DFT results

According to r2SCAN meta-GGA, the magnesium hafnium vanadium nitride MgHfV2N4 (space group P-3m1) has a bulk modulus of 252 GPa. According to DFT-LDA, Zr4TaN4 (space group I4/m) has a calculated band gap of 0.00 eV. At the r2SCAN meta-GGA level, CrHfN2 (space group R-3m) shows an electrons per atom (filled shells, Cr 3d) of 4.5, a band centre from the Fermi level (filled shells, Cr 3d) of -3.60 eV, an electrons per atom (filled shells, Hf 5d) of 2.3, a band centre from the Fermi level (filled shells, Hf 5d) of -5.62 eV, an electrons per atom (filled shells, N 2p) of 4.2 and a band centre from the Fermi level (filled shells, N 2p) of -5.95 eV. At the r²SCAN + spin-orbit coupling level, electrons in the conduction band of Cd(BH4)2 (space group P42nm) shows a Seebeck coefficient at 300 K (doping 1e+18 per cm³) of -383 μV/K, a Seebeck coefficient at 300 K (doping 1e+19 per cm³) of -195 μV/K and a Seebeck coefficient at 300 K (doping 1e+20 per cm³) of -65 μV/K. According to DFT (PBEsol), HfZr4CN4 (space group R3m) has a density of states within about 0.2 eV of the Fermi level of 0.308 states/eV per atom. At the r²SCAN+rVV10 level, K2CaHgCl6 (space group R3) shows an energy above hull of 44 meV/atom, a cohesive energy of 3.27 eV/atom, a density of 3.13 g/cm³ and a formation energy with spin-orbit coupling of -1.998 eV/atom. According to TASK, Be2GeSiN4 (space group I-4) has a calculated excess of the least direct gap over the band gap in TASK of 0.13 eV. At the r2SCAN meta-GGA level, Y2CrIr3 (space group R-3m) shows a mean Bader charge (Y) of 1.67 e, a mean Bader charge (Cr) of 0.67 e and a mean Bader charge (Ir) of -1.33 e. According to r2SCAN meta-GGA, the strontium silver bismuth fluoride SrAgBiF6 (space group P42nm) has a distance to the next valence band of 0.00 eV. At the r2SCAN meta-GGA level, LaCuGa3 intermetallic (space group I-4m2) shows a wavelength (dip in reflectance) of 700 nm and a reflectance (dip in reflectance) of 53 %. At the r2SCAN meta-GGA level, Mg2ZnP2 (space group P3m1) shows a largest shear thickness coupling k2 of 12.1 %, a largest clamped film e31f of 1.29 C/m² and a largest harvesting figure of 6.1 GPa. At the time-dependent r²SCAN level, the barium bismuth oxide BaBi2O4 (space group C2/m) shows a main peak of electron energy loss by TDDFT of 25.8 eV. According to r2SCAN meta-GGA, CaNi9Zn2 intermetallic (space group P4/mbm) has a plasma frequency of 4.01 eV, a rms Fermi velocity of 3.55 ×10⁵ m/s, a resistivity times mean free path of 15.0 ×10⁻¹⁶ Ω m², a lowest plasma frequency of 3.42 eV, a highest plasma frequency of 4.97 eV and a resistivity times mean free path along best axis of 8.88 ×10⁻¹⁶ Ω m². At the r²SCAN+U level, MnRhTeO6 (space group P-31c) (remark: without LO-TO splitting) shows a highest zone-center phonon frequency of 652 cm-1. At the r²SCAN+rVV10 level, CrH16C8O2Br2 (space group P-1) shows a bulk modulus of 17 GPa. According to HSE06 + spin-orbit coupling, holes in the valence band of calcium tantalum oxide CaTa2O6 (space group C2/m) has a highest power factor over relaxation time (300 K) of 16 ×10¹⁰ W/(m K² s), a highest power factor over relaxation time (600 K) of 35 ×10¹⁰ W/(m K² s) and a highest power factor over relaxation time (900 K) of 42 ×10¹⁰ W/(m K² s). According to r²SCAN+rVV10, a Pt6Si5 (001)/Cu (110) stack, fit 4 has a work of separation of 3.00 J/m², a shortest distance across of 2.29 Å and a contact potential of 0.574 eV. Measurements on AgInTe2 (I-42d) find a formation enthalpy of -123 kJ/mol. According to PBEsol+D3, AgInTe2 (space group I-42d) has a formation energy of -0.20 eV/atom. At the r2SCAN meta-GGA level, Hf5Ti4 (space group P63/mcm) shows a density of 10.01 g/cm³, an energy above competing phases of 48 meV/atom, a cohesive energy of 5.58 eV/atom and a states at Fermi level of 0.72 per eV per atom. According to r2SCAN meta-GGA, CeAu2In (space group Fm-3m) has a nearest neighbours (Au–In) of 3.08 Å and a nearest neighbours (Ce–Au) of 3.08 Å. At the r2SCAN meta-GGA level, PdAg4Au5 intermetallic (space group P4/mmm) shows a unscreened plasma energy of free electrons of 7.66 eV, a least unscreened plasma energy over polarisations of 6.87 eV, a plasmonic quality −ε1/ε2 at 633 nm of 1.6, a sunlight absorbed by an opaque piece of 23 %, a daylight through a 10 nm film of 45 % and a width of hyperbolic range of 0.00 eV. According to r²SCAN+rVV10, the radium gallium nitride Ra3GaN3 (space group P63/m) has a states at the Fermi level of 0.023 per eV per atom. According to r2SCAN meta-GGA, Sc3Pt4Zn4 intermetallic (space group Immm) has an interband ε2 (0.5 eV) of 84, an interband ε2 (0.75 eV) of 67, an interband ε2 (1 eV) of 46, an interband ε2 (1.25 eV) of 42, an interband ε2 (1.5 eV) of 27 and an interband ε2 (2 eV) of 19. According to r2SCAN meta-GGA, K2RuCl6 (space group C2/m) has a volume of 26.1 Å³/atom. According to r2SCAN meta-GGA, Mn2NSe (space group Cmcm) (remark: the magnetic order is undecided) has a net magnetic moment of 0.00 μB/atom. According to r2SCAN meta-GGA, Ca5CdPb3 intermetallic (space group P63/mcm) has a mean interband ε2 from 800 to 2500 nm of 19. At the dielectric-dependent PBE0 level, an a-Al0.8Ge0.2O1.16N0.29 gate dielectric on GaN (remark: a learned potential made the glass) shows a calculated insulator gap of 5.600 eV. According to r2SCAN meta-GGA, the hafnium iron boride HfFe5B2 (space group Immm) has a net magnetic moment of 1.35 μB/atom. At the r²SCAN+rVV10 level, C13H9MnNO5 (space group Imma) shows a mean spins with what they induce (Mn) of 5 μB. At the r2SCAN meta-GGA level, CaIrPdGa2 (space group P4/nmm) shows a nearest neighbours (Ir–Ga) of 2.44 Å, a nearest neighbours (Pd–Ga) of 2.52 Å and a nearest neighbours (Ca–Ir) of 3.16 Å. According to r²SCAN+rVV10, a SiGe (110)/PdSe2 (001) stack has a work of separation of 0.812 J/m², a shortest distance across of 2.39 Å and an interface dipole of -0.0580 eV. According to r2SCAN meta-GGA, Co2Be11 intermetallic (space group I-43m) has a shear modulus of 111 GPa and a Young's modulus of 263 GPa.